Calculated properties

PBEsol gives N3 Sr3 V1 (P6₃/m, hexagonal) a total magnetic moment per formula unit of 0.00 μB.
r²SCAN predicts that NaLuO2 (C2) has a total magnetic moment per formula unit of 0.00 μB.
r²SCAN gives perovskite-type NdRh₃B (remark: 4f moments left out; the magnetic order is undecided) a total magnetic moment per formula unit of 0.7 μB.
PBE predicts that full-Heusler Co₂MnAl has a total magnetic moment per formula unit of 4.02 μB.
r²SCAN gives Ca1 Cu3 O12 Pt4 (Im3̄, cubic) a total magnetic moment per formula unit of 0.00 μB.
PBE gives Al1 Cu1 Mn1 Zn1 (P4mm, tetragonal) (remark: another spin order may be lower) a total magnetic moment per formula unit of 2.42 μB.
r²SCANh gives La2 Ni1 O6 Sn1 (P2₁/c, monoclinic) (remark: other calculations of this phase find no net moment) a total magnetic moment per formula unit of 2.0 μB.
r²SCAN predicts that Co8 Ti1 (I4/mmm, tetragonal) has a total magnetic moment per formula unit of 12.46 μB.
r²SCAN+rVV10 predicts that Ga3 Li1 P4 Sn1 (R3m, rhombohedral) has a total magnetic moment per formula unit of 0.00 μB.
optB86b-vdW predicts that Cs3 S1 Te1 Tl1 (P2₁/m, monoclinic) has a total magnetic moment per formula unit of 0.00 μB.
r²SCAN+rVV10 gives La2Cu2In (P4/mbm) a total magnetic moment per formula unit of 0.00 μB.
r²SCAN gives Ba3Si4P6 (P21/m) a total magnetic moment per formula unit of 0.00 μB.
rVV10 predicts that Br1 Ca2 Cr1 O3 (P4/nmm, tetragonal) (remark: not the ground state) has a total magnetic moment per formula unit of 3.00 μB.
r²SCAN+rVV10 gives Na2 Se3 Sn1 (Cc, monoclinic) a total magnetic moment per formula unit of 0.00 μB.
optB86b-vdW gives Cu4 O3 (I4₁/amd, tetragonal) (remark: in its own antiferromagnetic order) a total magnetic moment per formula unit of 0.00 μB.
r²SCAN gives NaLiZn2Bi2 (P-3m1) a total magnetic moment per formula unit of 0.00 μB.